ZrSe3 (zirconium selenide) [P21/m]; HSE06+D3; calculated E_gap 0.68 eV [experiment: optical gap 1.2 eV (ZrSe3 type, optical absorption)]
Be3MgGe4P8 [C2], -0.75% biaxial strain parallel to (001); HSE12; calculated E_gap 1.95 eV
Nb5Mo3 intermetallic [P4/mmm], pressurized to 3 GPa; DFT-PBEsol; calculated E_gap 0.00 eV
TiNb5W2Al4 intermetallic [I4mm], [110]–[001] shear strain: +3.6%; DFT-PBEsol; calculated E_gap 0.00 eV
Ba5Ga2Sn5 intermetallic [C2/m]; DFT-HSE06; calculated E_gap 0.00 eV
SrCa4O5 [C2/m]; HISS; calculated E_gap 6.01 eV
Ba2YUO6 (barium yttrium uranium oxide) [I4/m]; r2SCAN+U; calculated E_gap 2.74 eV
Ge2Sb2Se5 [P-3m1]; DFT-HSE06; calculated E_gap 0.51 eV
ScBr3 (scandium bromide) [R-3]; DFT-HSE06; calculated E_gap 4.17 eV [experiment: optical gap 3.5 eV (p to d band edge, approximate, optical absorption)]
CsAgSnCl6 (cesium silver tin chloride) [P312], [11-20]–[1-100] shear strain: +4.5%; AM05; calculated E_gap 1.88 eV
CsAuSiS3 [C2/m]; DFT-HSE06; calculated E_gap 2.86 eV
ZrPt6Cu intermetallic [P4/mmm], pressurized to 8 GPa; vdW-DF-C09; calculated E_gap 0.00 eV